Formula	Symmetry	Method	Result
TaNb2Rh5	Pbam	r2SCAN	Ta 5d projected DOS at the Fermi level (states/eV per Ta atom) 1.23; Nb 4d projected DOS at the Fermi level (states/eV per Nb atom) 0.92; Rh 4d projected DOS at the Fermi level (states/eV per Rh atom) 0.59
intermetallic NiPd4Ag2	Cmmm	r2SCAN	Ni 3d projected DOS at the Fermi level (states/eV per Ni atom) 0.91; Pd 4d projected DOS at the Fermi level (states/eV per Pd atom) 0.51; Ag 4d projected DOS at the Fermi level (states/eV per Ag atom) 0.038
strontium palladium tin arsenide (SrPd2SnAs)	P4/nmm	r2SCAN	Sr 4d projected DOS at the Fermi level (states/eV per Sr atom) 0.34; Pd 4d projected DOS at the Fermi level (states/eV per Pd atom) 0.30; Sn 5s projected DOS at the Fermi level (states/eV per Sn atom) 0.054; Sn 5p projected DOS at the Fermi level (states/eV per Sn atom) 0.65; As 4s projected DOS at the Fermi level (states/eV per As atom) 0.063; As 4p projected DOS at the Fermi level (states/eV per As atom) 0.46
LaPt3Al5	Pnma	r2SCAN	La 5d projected DOS at the Fermi level (states/eV per La atom) 0.61; La 4f projected DOS at the Fermi level (states/eV per La atom) 0.097; Pt 5d projected DOS at the Fermi level (states/eV per Pt atom) 0.16; Al 3p projected DOS at the Fermi level (states/eV per Al atom) 0.30
zirconium vanadium telluride (Zr2VTe4)	C2/m	r2SCAN+rVV10	Zr 4d projected DOS at the Fermi level (states/eV per Zr atom) 0.85; V 3d projected DOS at the Fermi level (states/eV per V atom) 0.36; Te 5s projected DOS at the Fermi level (states/eV per Te atom) 0.005; Te 5p projected DOS at the Fermi level (states/eV per Te atom) 0.096
palladium copper boride (Pd3Cu2B)	Cmmm	r2SCAN	Pd 4d projected DOS at the Fermi level (states/eV per Pd atom) 0.21; Cu 3d projected DOS at the Fermi level (states/eV per Cu atom) 0.13; B 2p projected DOS at the Fermi level (states/eV per B atom) 0.34
MnFe3Ga	P21/m	r2SCAN	Mn 3d projected DOS at the Fermi level (states/eV per Mn atom) 0.47; Fe 3d projected DOS at the Fermi level (states/eV per Fe atom) 0.53; Ga 4s projected DOS at the Fermi level (states/eV per Ga atom) 0.050; Ga 4p projected DOS at the Fermi level (states/eV per Ga atom) 0.25
Ti3CTe	Cmcm	r2SCAN	Ti 3d projected DOS at the Fermi level (states/eV per Ti atom) 0.85; C 2p projected DOS at the Fermi level (states/eV per C atom) 0.053; Te 5s projected DOS at the Fermi level (states/eV per Te atom) 0.012; Te 5p projected DOS at the Fermi level (states/eV per Te atom) 0.072
Pd5In2Ga	Pbam	r2SCAN	Pd 4d projected DOS at the Fermi level (states/eV per Pd atom) 0.29; In 5s projected DOS at the Fermi level (states/eV per In atom) 0.037; In 5p projected DOS at the Fermi level (states/eV per In atom) 0.46; Ga 4s projected DOS at the Fermi level (states/eV per Ga atom) 0.086; Ga 4p projected DOS at the Fermi level (states/eV per Ga atom) 0.24
intermetallic Sc2Ru3Sn	Cmmm	r2SCAN	Sc 3d projected DOS at the Fermi level (states/eV per Sc atom) 0.25; Ru 4d projected DOS at the Fermi level (states/eV per Ru atom) 0.70; Sn 5s projected DOS at the Fermi level (states/eV per Sn atom) 0.026; Sn 5p projected DOS at the Fermi level (states/eV per Sn atom) 0.30
barium silver bismuth selenide (Ba3AgBi6Se13)	P21/m	r2SCAN+rVV10	Ag 4d projected DOS at the Fermi level (states/eV per Ag atom) 0.60; Ba 5d projected DOS at the Fermi level (states/eV per Ba atom) 0.072; Bi 6s projected DOS at the Fermi level (states/eV per Bi atom) 0.029; Bi 6p projected DOS at the Fermi level (states/eV per Bi atom) 0.020; Se 4p projected DOS at the Fermi level (states/eV per Se atom) 0.30
intermetallic Ir3Ga7	Im-3m	r2SCAN	Ir 5d projected DOS at the Fermi level (states/eV per Ir atom) 0.30; Ga 4s projected DOS at the Fermi level (states/eV per Ga atom) 0.055; Ga 4p projected DOS at the Fermi level (states/eV per Ga atom) 0.26
sodium molybdenum selenide (NaMo3Se3)	P63/m	r2SCAN	Mo 4d projected DOS at the Fermi level (states/eV per Mo atom) 0.021; Se 4p projected DOS at the Fermi level (states/eV per Se atom) 0.004
Y2Ru2Al	C2/c	r2SCAN	Y 4d projected DOS at the Fermi level (states/eV per Y atom) 0.40; Ru 4d projected DOS at the Fermi level (states/eV per Ru atom) 0.85; Al 3p projected DOS at the Fermi level (states/eV per Al atom) 0.34
intermetallic La5Rh3In2	I213	r2SCAN	La 5d projected DOS at the Fermi level (states/eV per La atom) 1.12; La 4f projected DOS at the Fermi level (states/eV per La atom) 0.12; Rh 4d projected DOS at the Fermi level (states/eV per Rh atom) 0.40; In 5s projected DOS at the Fermi level (states/eV per In atom) 0.038; In 5p projected DOS at the Fermi level (states/eV per In atom) 0.84
Y8P3OSe4	R-3m	r2SCAN	Y 4d projected DOS at the Fermi level (states/eV per Y atom) 0.51; P 3p projected DOS at the Fermi level (states/eV per P atom) 0.057; O 2p projected DOS at the Fermi level (states/eV per O atom) 0.054; Se 4p projected DOS at the Fermi level (states/eV per Se atom) 0.066